Task: estimate the r²SCAN result for Au6Zn [R-3m, rhombohedral].
Answer: Im ε_inter at ħω = 0.5 eV 37, Im ε_inter at ħω = 0.75 eV 8.2, Im ε_inter at ħω = 1 eV 3.4, Im ε_inter at ħω = 1.25 eV 2.0, Im ε_inter at ħω = 1.5 eV 1.3 and Im ε_inter at ħω = 2 eV 1.2

Q: What does MACE-MPA-0 (machine-learned potential) give for Ni2CuAl3 [Cmmm, orthorhombic]?
A: The wavenumber of the lowest-lying optical phonon at the Brillouin zone centre (negative if imaginary) is 58.84 cm⁻¹.

Task: estimate the r²SCAN with HSE06 band edges result for Ca vacancy in SrCaSn [Pnma] (in the growth that favours it most).
Answer: formation energy (EF = Eg/2) 1.38 eV

Task: estimate the r²SCAN result for MgTi2Ga2 [P4/mbm, tetragonal].
Answer: plasma frequency ωp 1.56 eV, square root of the mean-square Fermi velocity 2.18 ×10⁵ m/s, ρ·λ 47.3 ×10⁻¹⁶ Ω m², minimum unscreened plasma frequency 1.48 eV, ωp,max 1.60 eV and resistivity × MFP along the best axis 43.9 ×10⁻¹⁶ Ω m²

Task: estimate the r²SCAN + spin-orbit coupling result for langbeinite-type Rb2Cd2(SO4)3.
Answer: spin-splitting energy ΔE (VB) 1 meV and conduction band spin-splitting energy 0.00 meV

Task: estimate the r²SCAN result for Pt5Cu2Si [Pbam].
Answer: modulus of rigidity (G) 56 GPa and Young modulus 157 GPa

Q: What does r²SCAN give for Gd2AgHg [Fm-3m, cubic]?
A: The orbital-resolved DOS at EF for Gd 5d (eV⁻¹ per Gd atom) is 1.06, the orbital-resolved DOS at EF for Gd 4f (eV⁻¹ per Gd atom) is 0.052, the orbital-resolved DOS at EF for Ag 4d (eV⁻¹ per Ag atom) is 0.072 and the orbital-resolved DOS at EF for Hg 5d (eV⁻¹ per Hg atom) is 0.028.

Q: What does r²SCAN give for colusite Cu13Ge3MoS16?
A: The EF-referenced center of mass of the occupied Mo 4d partial DOS is -4.31 eV, the S 3p PDOS per atom integrated over occupied states is 4.7 and the EF-referenced center of mass of the occupied S 3p partial DOS is -4.23 eV.

Q: What does r²SCAN+U give for Mg2CoNb2O8 [C2/c, monoclinic]?
A: The NV (300 K) is 2.2e+20 per cm³, the valence-band separation Ev1 − Ev2 within the VBM spin channel is 0.06 eV and the energy separation between the spin-up and spin-down valence-band maxima is 0.25 eV.

Task: estimate the r²SCAN+rVV10 result for RbK2TlI4 [P2/m].
Answer: √⟨u²⟩ per Cartesian component for Rb at 0 K 0.058 Å, √⟨u²⟩ per Cartesian component for K at 0 K 0.070 Å, √⟨u²⟩ per Cartesian component for Tl at 0 K 0.050 Å and √⟨u²⟩ per Cartesian component for I at 0 K 0.054 Å

Task: estimate the r²SCAN+rVV10 with HSE06 band edges result for Sb on As's site in Ga4Sb3As [P-43m] (in the growth that favours it most) (remark: Its formation energy is below zero at every Fermi level, so either the crystal takes up this defect in bulk, or a competing phase that would limit it isn't listed).
Answer: E_f(q = 0, EF = E_VBM) -0.15 eV

Task: estimate the r²SCAN result for YSiF7 [P2_1, monoclinic].
Answer: stiffness coefficient c11 137 GPa, stiffness coefficient c12 70.4 GPa, stiffness coefficient c13 56.4 GPa, stiffness coefficient c22 89.2 GPa, stiffness coefficient c23 24.7 GPa and stiffness coefficient c33 178 GPa